DFT results

Formula & Space group & System & Method & Remark & Result \\
\hline
zinc-blende BP & F-43m & interstitial H, in the growth that favours it most & r²SCAN with HSE06 band edges & - & E$_{f}$(q = +1, E$_{F}$ = E$_{VBM}$) 2.34 eV; E$_{f}$(q = -1, E$_{F}$ = E$_{VBM}$) 4.74 eV \\
monoclinic Mg$_{4}$SnSe$_{6}$ & Cc & Pm replacing Mg, Wyck. 4a, frac. coords. 0.13 0.1 0.79, most defect-favoring growth limit & r²SCAN+rVV10 with HSE06 band edges & - & E$_{f}$(q = +1, E$_{F}$ = E$_{VBM}$) -0.70 eV; E$_{f}$(q = -1, E$_{F}$ = E$_{VBM}$) 3.61 eV \\
monoclinic Sr$_{2}$Bi$_{2}$O$_{5}$ & P2$_{1}$/m & Li replacing Sr, at (0.11, 0.25, 0.15), Wyckoff 2e, for the growth condition that minimizes the defect's E$_{f}$ & r²SCAN with HSE06 band edges & further charges may be stable & E$_{f}$(q = 0, E$_{F}$ = E$_{VBM}$) 2.06 eV; E$_{f}$(q = -1, E$_{F}$ = E$_{VBM}$) 3.36 eV \\
monoclinic C$_{10}$H$_{10}$N$_{2}$S$_{6}$Zn & C2/c & O replacing N, in equilibrium with the host's decomposition products & r²SCAN+rVV10 with HSE06 band edges & - & E$_{f}$(q = +1, E$_{F}$ = E$_{VBM}$) 0.78 eV; E$_{f}$(q = 0, E$_{F}$ = E$_{VBM}$) 1.93 eV; E$_{f}$(q = -1, E$_{F}$ = E$_{VBM}$) 4.35 eV \\
orthorhombic Y$_{2}$WO$_{6}$ & P2$_{1}$2$_{1}$2$_{1}$ & H interstitial, at the allowed chemical potentials that minimize its formation energy & r²SCAN with HSE06 band edges & - & E$_{f}$(q = +1, E$_{F}$ = E$_{VBM}$) -2.50 eV; E$_{f}$(q = 0, E$_{F}$ = E$_{VBM}$) 1.59 eV; E$_{f}$(q = -1, E$_{F}$ = E$_{VBM}$) 5.99 eV \\
rhombohedral CaAl$_{2}$O(BO$_{3}$)$_{2}$ & R$\bar{3}$c & Al-on-Ca antisite, at the allowed chemical potentials that minimize its formation energy & r²SCAN with HSE06 band edges & - & E$_{f}$(q = +1, E$_{F}$ = E$_{VBM}$) -0.97 eV; E$_{f}$(q = 0, E$_{F}$ = E$_{VBM}$) 4.18 eV; E$_{f}$(q = -1, E$_{F}$ = E$_{VBM}$) 9.95 eV \\
BiCdS2Br & C2/m & Cd on Bi's site, in the growth that favours it most & r²SCAN with HSE06 band edges & - & E$_{f}$(q = +1, E$_{F}$ = E$_{VBM}$) 1.39 eV; E$_{f}$(q = 0, E$_{F}$ = E$_{VBM}$) 1.87 eV; E$_{f}$(q = -1, E$_{F}$ = E$_{VBM}$) 2.38 eV \\
SrSnS3 & Pnma & Mn on Sn's site, in the growth that favours it most & r²SCAN with HSE06 band edges & further charges may be stable & E$_{f}$(q = -1, E$_{F}$ = E$_{VBM}$) 1.51 eV \\